First-principles data

Q: What does HSE06 + SOC give for ScPtP (Pnma)?
A: The undoped conductivity over relaxation time (a, 300 K) is 23 ×10¹⁸ per Ω m s, the undoped conductivity over relaxation time (a, 600 K) is 25 ×10¹⁸ per Ω m s, the undoped conductivity over relaxation time (a, 900 K) is 28 ×10¹⁸ per Ω m s, the undoped conductivity over relaxation time (b, 300 K) is 31 ×10¹⁸ per Ω m s, the undoped conductivity over relaxation time (b, 600 K) is 34 ×10¹⁸ per Ω m s and the undoped conductivity over relaxation time (b, 900 K) is 40 ×10¹⁸ per Ω m s.

Task: estimate the HSE06 + SOC result for CaZn2As2 (P-3m1, trigonal).
Answer: undoped conductivity over relaxation time (600 K) 6.5e-05 ×10¹⁸ per Ω m s and undoped conductivity over relaxation time (900 K) 0.0062 ×10¹⁸ per Ω m s

Q: What does HSE06 + SOC give for AgHg2BS4 (Pmn21)?
A: The undoped conductivity over relaxation time (a, 900 K) is 0.00027 ×10¹⁸ per Ω m s, the undoped conductivity over relaxation time (b, 900 K) is 0.00024 ×10¹⁸ per Ω m s and the undoped conductivity over relaxation time (c, 900 K) is 0.00033 ×10¹⁸ per Ω m s.

Task: estimate the r²SCAN + SOC result for MoNiP2 (P63/mmc, hexagonal) (remark: The undoped crystal's own electrons and holes change the coefficient by 10 μV/K or more up to 10²¹ per cm³ at 300 K, up to 10²¹ at 600 K and up to 10²¹ at 900 K, and the second set's often at heavier doping and lower temperature too. Those values, of which some even have their sign reversed, hang on the overlap, and on giving electrons and holes the same relaxation time. r2SCAN can close a real gap. HSE06 gives these bands no gap).
Answer: undoped conductivity over relaxation time (a, 300 K) 230 ×10¹⁸ per Ω m s, undoped conductivity over relaxation time (a, 600 K) 230 ×10¹⁸ per Ω m s, undoped conductivity over relaxation time (a, 900 K) 230 ×10¹⁸ per Ω m s, undoped conductivity over relaxation time (c, 300 K) 250 ×10¹⁸ per Ω m s, undoped conductivity over relaxation time (c, 600 K) 250 ×10¹⁸ per Ω m s and undoped conductivity over relaxation time (c, 900 K) 250 ×10¹⁸ per Ω m s

Q: What does r²SCAN + SOC give for TiCoRuAl (F-43m, cubic) (remark: The undoped crystal's own electrons and holes change the coefficient by 10 μV/K or more up to 10¹⁹ per cm³ at 300 K, up to 10²⁰ at 600 K and up to 10²⁰ at 900 K, and the second set's often at heavier doping and lower temperature too. Those values hang on the gap, and on giving electrons and holes the same relaxation time. HSE06 gives these bands a gap of 0.80 eV)?
A: The undoped conductivity over relaxation time (300 K) is 0.50 ×10¹⁸ per Ω m s, the undoped conductivity over relaxation time (600 K) is 4.7 ×10¹⁸ per Ω m s and the undoped conductivity over relaxation time (900 K) is 12 ×10¹⁸ per Ω m s.

Q: What does HSE06 + SOC give for Hg2CdTe2S (Cmc21, orthorhombic)?
A: The undoped conductivity over relaxation time (a, 300 K) is 0.00012 ×10¹⁸ per Ω m s, the undoped conductivity over relaxation time (a, 600 K) is 0.035 ×10¹⁸ per Ω m s, the undoped conductivity over relaxation time (a, 900 K) is 0.28 ×10¹⁸ per Ω m s, the undoped conductivity over relaxation time (b, 300 K) is 0.00011 ×10¹⁸ per Ω m s, the undoped conductivity over relaxation time (b, 600 K) is 0.032 ×10¹⁸ per Ω m s and the undoped conductivity over relaxation time (b, 900 K) is 0.26 ×10¹⁸ per Ω m s.

Task: estimate the HSE06 + SOC result for Li4Pt3Si (R32, rhombohedral).
Answer: undoped conductivity over relaxation time (300 K) 200 ×10¹⁸ per Ω m s, undoped conductivity over relaxation time (600 K) 200 ×10¹⁸ per Ω m s and undoped conductivity over relaxation time (900 K) 200 ×10¹⁸ per Ω m s

Q: What does HSE06 + SOC give for Al2AsP (P-4m2)?
A: The undoped conductivity over relaxation time (a, 900 K) is 5e-05 ×10¹⁸ per Ω m s and the undoped conductivity over relaxation time (c, 900 K) is 6.4e-05 ×10¹⁸ per Ω m s.